Calculated properties

Crystal & Space group & experiment & Method & Result \\
\hline
tetragonal KIrB & P4/nmm & - & DFT (PBEsol) & density ρ 5.22 g/cm^3; DOS at E$_{F}$ 0.32 per eV per atom \\
orthorhombic BaCuSbTe$_{3}$ & Pmn2$_{1}$ & - & r2SCAN meta-GGA & density ρ 5.64 g/cm^3; ΔE vs. competing phases 12 meV/atom; cohesive energy per atom 3.32 eV/atom \\
hexagonal CaCuGe & P$\bar{6}$m2 & - & r2SCAN meta-GGA & density ρ 4.89 g/cm^3; ΔE vs. competing phases 21 meV/atom; cohesive energy per atom 3.78 eV/atom; DOS at E$_{F}$ 0.36 per eV per atom \\
orthorhombic lithium manganese(III,IV) oxide (LiMn$_{2}$O$_{4}$) & Imma & LiMn2O4 (spinel, Fd-3m): density 4.1 g/cm³ & r2SCAN+U & density ρ 4.26 g/cm^3; ΔE vs. competing phases 3 meV/atom \\
triclinic CsNa$_{3}$U$_{4}$Mo$_{2}$O$_{20}$ & P$\bar{1}$ & - & r2SCAN+rVV10 & density ρ 5.82 g/cm^3; ΔE vs. competing phases 6 meV/atom; cohesive energy per atom 6.06 eV/atom \\
rhombohedral Pb$_{3}$InTe$_{4}$ & R$\bar{3}$m & - & r2SCAN+rVV10 & density ρ 7.86 g/cm^3; cohesive energy per atom 3.18 eV/atom; DOS at E$_{F}$ 0.373 per eV per atom \\
AuSb8 & P-3m1 & - & r2SCAN meta-GGA & density ρ 7.32 g/cm^3; cohesive energy per atom 2.64 eV/atom; DOS at E$_{F}$ 0.246 per eV per atom \\
NaCaP & P-62m & - & r2SCAN+rVV10 & density ρ 2.32 g/cm^3; ΔE vs. competing phases 15 meV/atom; cohesive energy per atom 3.27 eV/atom \\
YCl3 & R-3c & YCl3 (C2/m): cohesive energy 4.64 eV per atom (heats of formation); YCl3 (monoclinic, C2/m): density 2.61 g/cm³ (298 K, X-ray density) & r2SCAN+rVV10 & density ρ 2.96 g/cm^3; ΔE vs. competing phases 20 meV/atom; cohesive energy per atom 4.75 eV/atom \\
ScB2C2 & P4/mbm & ScB2C2 (Pbam): density 3.35 g/cm³ (from unit cell) & DFT (PBEsol) & density ρ 3.384 g/cm^3; mean distance to the closest neighbouring atom 1.707 Å; cell length a 5.262 Å; c-axis length 3.211 Å; mean bond length between the Sc site and its 16 nearest neighbours 2.571 Å \\
tetragonal Ce$_{3}$O$_{3}$Br$_{2}$ & P4/nmm & - & r2SCAN+rVV10 & density ρ 6.33 g/cm^3; ΔE vs. competing phases 30 meV/atom; cohesive energy per atom 6.20 eV/atom \\
monoclinic sodium hexahydroaluminate (Na$_{3}$AlH$_{6}$) & P2$_{1}$/c & density 1.45 g/cm³ & DFT (PBE) & density ρ 1.47 g/cm^3; ΔE vs. competing phases -11 meV/atom; cohesive energy per atom 2.21 eV/atom \\
tetragonal CsPaTe$_{3}$ & I4/mcm & - & r2SCAN+rVV10 & density ρ 6.01 g/cm^3; cohesive energy per atom 4.17 eV/atom \\
rhombohedral ScAlCO & R$\bar{3}$m & - & r2SCAN meta-GGA & density ρ 3.58 g/cm^3; ΔE vs. competing phases 15 meV/atom; cohesive energy per atom 6.43 eV/atom \\
cubic Zr$_{3}$Ni$_{3}$Sb$_{4}$ & I$\bar{4}$3d & - & r2SCAN meta-GGA & density ρ 8.28 g/cm^3; cohesive energy per atom 4.84 eV/atom \\
trigonal LaGaBr & P$\bar{3}$m1 & - & r2SCAN+rVV10 & density ρ 5.47 g/cm^3; ΔE vs. competing phases -8 meV/atom; cohesive energy per atom 4.42 eV/atom; DOS at E$_{F}$ 0.13 per eV per atom \\
hexagonal Ca$_{5}$Sn$_{3}$ & P6$_{3}$/mcm & - & r2SCAN+rVV10 & density ρ 3.63 g/cm^3; cohesive energy per atom 3.41 eV/atom; DOS at E$_{F}$ 0.756 per eV per atom \\
LiIr(SO4)2 & C2/m & - & DFT (PBEsol) & density ρ 4.80 g/cm^3 \\
orthorhombic TlCuHfSe$_{3}$ & Cmcm & - & DFT (PBE) & density ρ 7.74 g/cm^3; ΔE vs. competing phases -8 meV/atom; cohesive energy per atom 4.15 eV/atom \\
cubic BaZrO3 & Pm-3m & density 6.23 g/cm³ (cubic perovskite, theoretical density) & r2SCAN meta-GGA & density ρ 6.18 g/cm^3; ΔE vs. competing phases -52 meV/atom; cohesive energy per atom 6.85 eV/atom \\
monoclinic Ga(SO$_{4}$)F & C2/m & - & r2SCAN+rVV10 & density ρ 3.61 g/cm^3; cohesive energy per atom 4.49 eV/atom \\
tetragonal K$_{3}$Ag$_{2}$CrTe$_{3}$ & P4/nmm & - & r2SCAN meta-GGA & density ρ 4.68 g/cm^3; ΔE vs. competing phases 63 meV/atom; cohesive energy per atom 2.77 eV/atom \\
monoclinic KInSnS$_{4}$ & P2$_{1}$/m & KInSnS4 (hexagonal): density 3.249 g/cm³ (calculated from X-ray cell) & r2SCAN+rVV10 & density ρ 3.61 g/cm^3; ΔE vs. competing phases -30 meV/atom; cohesive energy per atom 3.68 eV/atom \\
tetragonal ZnAl & P4/mmm & - & r2SCAN meta-GGA & density ρ 5.01 g/cm^3; ΔE vs. competing phases 45 meV/atom; cohesive energy per atom 2.49 eV/atom; DOS at E$_{F}$ 0.30 per eV per atom \\
rhombohedral NiV(OH)$_{6}$ & R3 & - & r2SCAN+U+rVV10 & density ρ 3.41 g/cm^3; ΔE vs. competing phases 36 meV/atom \\
NaTaO3 & Im-3 & NaTaO3 (perovskite type, Pnma): density 7.119 g/cm³ (X-ray cell volume) & r2SCAN meta-GGA & density ρ 7.09 g/cm^3; ΔE vs. competing phases -52 meV/atom; cohesive energy per atom 6.41 eV/atom \\
BaTaNbO6 & P312 & - & r2SCAN meta-GGA & density ρ 5.98 g/cm^3; ΔE vs. competing phases 17 meV/atom; cohesive energy per atom 6.90 eV/atom \\
SrCa & Fd-3m & - & r2SCAN meta-GGA & density ρ 2.14 g/cm^3; ΔE vs. competing phases 28 meV/atom; cohesive energy per atom 1.91 eV/atom; DOS at E$_{F}$ 0.89 per eV per atom \\
rhombohedral LiMgTiOsO$_{6}$ & R3 & - & r2SCAN meta-GGA & density ρ 6.00 g/cm^3; cohesive energy per atom 5.64 eV/atom \\
GeI2 & Pmmn & - & r2SCAN+D4 & density ρ 4.95 g/cm^3 \\
hexagonal Ti$_{6}$AlGe & P$\bar{6}$m2 & - & r2SCAN meta-GGA & density ρ 4.95 g/cm^3; ΔE vs. competing phases 33 meV/atom; cohesive energy per atom 4.81 eV/atom; DOS at E$_{F}$ 0.61 per eV per atom \\
cubic KFePdF$_{6}$ & F$\bar{4}$3m & - & r2SCAN+U & density ρ 3.79 g/cm^3 \\